Computed values

## I1 N1 Zn2 (Pnma)
r2SCAN+rVV10 results
magnetic moment: 0.00 μB/formula unit

## WSe3Br6 (P-3)
r2SCAN+rVV10 results
total spin moment per formula unit: 0.00 μB

## Hf1 Rh3 Zr2 (Cmcm)
r2SCAN+rVV10 results
magnetic moment: 0.00 μB/formula unit

## LaBiSb (I4/mmm)
r2SCAN+rVV10 results
total magnetic moment: 0.00 μB/formula unit

## Au1 Ce1 Zn1 (Pnma)
r²SCAN results
magnetic moment: 0.00 μB per formula unit

## r-BS (R3̄m)
optB86b-vdW results
net magnetic moment: 0.00 μB/formula unit

## Au1 P1 S4 (C2/c)
r²SCAN results
magnetic moment per formula unit: 0.00 μB

## MnAu4Zn5 (P4/mmm)
r²SCAN results
magnetic moment per formula unit: 0.00 μB

## Au1 Pd1 Ta1 (Pnma)
r²SCAN results
net magnetic moment: 0.00 μB/formula unit

## orthorhombic TiPd martensite
HSEsol results
magnetic moment: 1.17 μB per formula unit

## Mn4 Sb3 Sn1 (P6₃/mmc)
r²SCAN results
magnetic moment: 14.43 μB per formula unit

## Na2 Pa1 S6 Sr3 (C2/m)
r2SCAN+rVV10 results
total magnetic moment per formula unit: 1.00 μB

## Cs2Sb (I4/m)
r2SCAN+rVV10 results
net magnetic moment: 0.00 μB/formula unit

## Co1 Li1 Sn4 (I4/mcm)
r²SCAN results
magnetic moment per formula unit: 0.00 μB

## Bi2 Ir2 O7 (Fd3̄m)
GGA-PBEsol results
magnetic moment: 0.00 μB per formula unit

## Ge23 Mo1 N32 (R3̄m)
r2SCANh results
remark: the magnetic order is undecided
magnetic moment per formula unit: 2.00 μB